Simulation summary

We ran r²SCANh on the silver indium gallium oxide Ag<sub>2</sub>InGaO<sub>4</sub> in C2/m and found that its unit cell volume is 211.7 Å³ and its number of formula units Z is 2.